DFT results

| Crystal | Symmetry | Method | Result |
|---|---|---|---|
| WCoIr | Imm2 | PET-OMat-S (machine-learned potential) | cell volume 82.64 Å³; number of atoms in the cell 6 |
| InScCu<sub>2</sub> | Immm | PBEsol | unit cell volume 126.0 Å³; number of formula units Z 2; volume per atom 15.76 Å³ |